Calculated properties

Task: estimate the DFT-r2SCAN result for Cr₈ZnAl₃ (No. 123).
Answer: G 110 GPa, E-modulus 249 GPa, Poisson's ratio 0.13, density 5.79 g/cm3, incompressibility K 111 GPa and universal anisotropy index (5G_V/GR + KV/KR − 6) 0.40

Q: What does DFT-r2SCAN give for FeCo2B (Cmcm)?
A: The G is 125 GPa and the E-modulus is 316 GPa.

Q: What does r2SCAN+rVV10 give for bismuth metasilicate (No. 36)?
A: The G is 53 GPa and the E-modulus is 133 GPa.

Q: What does DFT-r2SCAN give for Mg4ZnO5 (C2/m)?
A: The G is 119 GPa, the E-modulus is 291 GPa, the Poisson's ratio is 0.22, the density is 4.30 g/cm3, the incompressibility K is 171 GPa and the universal anisotropy index (5G_V/GR + KV/KR − 6) is 0.24.

Q: What does DFT-r2SCAN give for Zr₄Rh₇Ge₆ (No. 229)?
A: The G is 95.8 GPa, the E-modulus is 246 GPa, the Poisson's ratio is 0.28, the density is 9.32 g/cm3, the incompressibility K is 188 GPa and the universal anisotropy index (5G_V/GR + KV/KR − 6) is 0.11.

Q: What does DFT-r2SCAN give for BaCuBS3 (C2/m)?
A: The G is 12.4 GPa, the E-modulus is 33.0 GPa, the Poisson's ratio is 0.34, the density is 3.86 g/cm3, the incompressibility K is 30.6 GPa and the universal anisotropy index (5G_V/GR + KV/KR − 6) is 7.4.

Task: estimate the r2SCAN+rVV10 result for Ba₂Sr₃CaTe₆ (No. 12).
Answer: G 21.6 GPa, E-modulus 54.0 GPa, Poisson's ratio 0.25, density 4.85 g/cm3, incompressibility K 35.6 GPa and universal anisotropy index (5G_V/GR + KV/KR − 6) 1.1

Task: estimate the DFT-r2SCAN result for Nb₄SiC₂ (No. 63).
Answer: G 120 GPa, E-modulus 308 GPa, Poisson's ratio 0.29, density 7.37 g/cm3, incompressibility K 239 GPa and universal anisotropy index (5G_V/GR + KV/KR − 6) 0.56

Task: estimate the r2SCAN+U result for MgMnV₄O₁₂ (No. 5).
Answer: G 30.9 GPa, E-modulus 78.6 GPa, Poisson's ratio 0.27, density 3.18 g/cm3, incompressibility K 56.2 GPa and universal anisotropy index (5G_V/GR + KV/KR − 6) 0.34

Task: estimate the DFT-r2SCAN result for Rb₄PbO₄ (No. 2).
Answer: G 11.9 GPa, E-modulus 31.7 GPa, Poisson's ratio 0.34, density 4.83 g/cm3, incompressibility K 31.5 GPa and universal anisotropy index (5G_V/GR + KV/KR − 6) 0.69

Task: estimate the r2SCAN+rVV10 result for Sr₂Ca₄Sb₃F₂ (No. 139).
Answer: G 29.4 GPa, E-modulus 73.1 GPa, Poisson's ratio 0.24, density 4.17 g/cm3, incompressibility K 47.0 GPa and universal anisotropy index (5G_V/GR + KV/KR − 6) 0.19

Task: estimate the DFT-r2SCAN result for barium tantalum oxynitride (No. 123).
Answer: G 137 GPa, E-modulus 336 GPa, Poisson's ratio 0.23, density 8.76 g/cm3, incompressibility K 204 GPa and universal anisotropy index (5G_V/GR + KV/KR − 6) 0.04

Q: What does DFT-r2SCAN give for BaPtGe (No. 198)?
A: The G is 25 GPa and the E-modulus is 67 GPa.

Task: estimate the DFT-r2SCAN result for Rb₂WO₃(TeO₃) (No. 160).
Answer: G 21 GPa and E-modulus 54 GPa

Q: What does DFT-r2SCAN give for LaIn(PO4)2 (P-3)?
A: The G is 42.4 GPa, the E-modulus is 100 GPa, the Poisson's ratio is 0.18, the density is 4.71 g/cm3, the incompressibility K is 40.8 GPa and the universal anisotropy index (5G_V/GR + KV/KR − 6) is 1.9.

Task: estimate the DFT-r2SCAN result for Zr2Co2Pb (P4/mbm).
Answer: G 67 GPa and E-modulus 171 GPa

Q: What does r2SCAN+rVV10 give for Y₄GeS₃ (No. 139)?
A: The G is 61 GPa and the E-modulus is 149 GPa.

Q: What does r2SCAN+rVV10 give for C₁₆H₆CuN₈ (No. 2)?
A: The G is 6.4 GPa, the E-modulus is 16.5 GPa, the Poisson's ratio is 0.29, the density is 1.65 g/cm3, the incompressibility K is 12.7 GPa and the universal anisotropy index (5G_V/GR + KV/KR − 6) is 1.2.

Task: estimate the r2SCAN+rVV10 result for Ti₂MoTe₂S₄ (No. 166).
Answer: G 28 GPa and E-modulus 69 GPa

Task: estimate the r2SCAN+rVV10 result for ordered Mg₀.₅Cd₀.₅Se (No. 33).
Answer: G 15 GPa and E-modulus 42 GPa

Q: What does DFT-r2SCAN give for Mg2NiAuN (P4/mmm)?
A: The G is 61.0 GPa, the E-modulus is 156 GPa, the Poisson's ratio is 0.28, the density is 7.71 g/cm3, the incompressibility K is 111 GPa and the universal anisotropy index (5G_V/GR + KV/KR − 6) is 0.30.

Task: estimate the DFT-r2SCAN result for Co3AlSi5 (C2/c).
Answer: G 63 GPa and E-modulus 169 GPa

Q: What does DFT-r2SCAN give for LuCoSi (No. 62)?
A: The G is 77.0 GPa, the E-modulus is 191 GPa, the Poisson's ratio is 0.24, the density is 9.24 g/cm3, the incompressibility K is 121 GPa and the universal anisotropy index (5G_V/GR + KV/KR − 6) is 0.42.

Q: What does DFT-r2SCAN give for Ba3Nb2S7 (I4/mmm)?
A: The G is 37 GPa and the E-modulus is 95 GPa.